Computed values

* Cu3Mn in Pmmm: DFT (r2SCAN) (remark: not the ground state) magnetic moment 4.05 μB/formula unit
* BaSm2CoO5 in Imm2: r2SCAN+U (remark: 4f moments left out) magnetic moment 0.00 μB/formula unit
* Sc5CoSn3 in P63/mcm: DFT (r2SCAN) magnetic moment 0.75 μB/formula unit
* Bi4CuCoO8 in P-1: r2SCAN+U (remark: the magnetic order is undecided) magnetic moment 0.00 μB/formula unit
* Pd2Mn3Ni2 in Fmm2: DFT-PBEsol (remark: doubtful; another spin order may be lower) magnetic moment 4.79 μB/formula unit
* NbSbSe4 in P2/m: r2SCAN+rVV10 magnetic moment 0.00 μB/formula unit
* tetragonal HgO: hybrid DFT (HSE06) magnetic moment 0.00 μB/formula unit
* BaGeN2 in I-42d: DFT (r2SCAN) magnetic moment 0.00 μB/formula unit
* Cu5O8 in F-43m: DFT (r2SCAN) (remark: doubtful; another spin order may be lower) magnetic moment 5.00 μB/formula unit
* YInS3 in P21/m: r2SCANh magnetic moment 0.00 μB/formula unit
* Ba(BrO3)2 in C2/c: r2SCAN+rVV10 magnetic moment 0.00 μB/formula unit
* Gd(CO3)F in P-62m: DFT (r2SCAN) magnetic moment 7.00 μB/formula unit
* Co3Ni2CuTe2 in P3m1: DFT (r2SCAN) (remark: the magnetic order is undecided) magnetic moment 7.40 μB/formula unit
* Co2Rh3Ge3 in Pbam: DFT (r2SCAN) magnetic moment 0.00 μB/formula unit
* Gd6PtAg2 in P-62m: DFT (r2SCAN) magnetic moment 49.38 μB/formula unit
* Ti3Rh2Sn3 in P-62m: DFT (r2SCAN) magnetic moment 0.54 μB/formula unit
* Lu2RhAl4Si2 in I4/mmm: DFT (r2SCAN) magnetic moment 0.00 μB/formula unit
* BaCd2O3 in Pmmn: hybrid DFT (HSE06) magnetic moment 0.00 μB/formula unit
* Sr3CuAu2As3 in Cmcm: r2SCAN+rVV10 magnetic moment 0.00 μB/formula unit
* D022 VNi3 in I4/mmm: vdW-DF3-opt2 magnetic moment 0.00 μB/formula unit
* Cu5MnSe4 in Imma: DFT (r2SCAN) magnetic moment 4.0 μB/formula unit
* LaCrO3 in R-3c: PBE0 (remark: not the ground state) magnetic moment 3.0 μB/formula unit
* TlCuMnTe2Se in P21/m: r2SCAN+rVV10 magnetic moment 3.33 μB/formula unit
* CoPd2PtNi4 in P4/mmm: DFT-PBEsol (remark: another spin order may be lower) magnetic moment 5.58 μB/formula unit
* Ba2Sr4PbFe4O10Br6 in P-4m2: r2SCAN+U magnetic moment 0.00 μB/formula unit
* Mn2VSn in Fm-3m: DFT-PBEsol magnetic moment 1.0 μB/formula unit
* NaSc3S4 in R-3m: DFT-PBEsol magnetic moment 0.00 μB/formula unit
* Co2Cu5Ni5 in C2/m: hybrid DFT (HSE06) (remark: another spin order may be lower) magnetic moment 7.95 μB/formula unit
* HfZrCo2Au2Zn2 in P-4m2: DFT (r2SCAN) (remark: another spin order may be lower) magnetic moment 3.56 μB/formula unit
* RaIn4Se7 in C2/c: DFT (r2SCAN) magnetic moment 0.00 μB/formula unit
* CrPt2Ni in P4/mmm: r2SCAN+rVV10 magnetic moment 3.82 μB/formula unit
* BaSrAs in P21/m: r2SCAN+rVV10 magnetic moment 0.13 μB/formula unit